Computed values

crystal & theory & remark & calculated E$_{gap}$ (excl. tail states) [eV] \\
\hline
glassy Te$_{33.6}$Ge$_{30}$Se$_{24.4}$As$_{12}$ & r2SCAN+D3 & a learned potential made the glass & 1.160 \\